| formula | symmetry | method | remark | net moment per formula unit [μB] |
|---|---|---|---|---|
| cesium iron scandium telluride (CsFeScTe3) | Cmcm, No. 63 | r2SCAN+rVV10 | - | 0.00 |
| intermetallic RuNi6Al | P4/mmm, No. 123 | LAK | another spin order may be lower | 6.09 |
| titanium vanadium oxide (TiV2O4) | Cmmm, No. 65 | DFT (r2SCAN) | - | 0.00 |
| intermetallic Cr2NiIr8 | C2/m, No. 12 | DFT (r2SCAN) | - | 0.00 |